[r2SCAN meta-GGA] Ti6Ir5Ga (space group C2/m): volume of the conventional unit cell = 360.2 Å³, number of atoms in the cell = 24, volume per atom = 15.01 Å³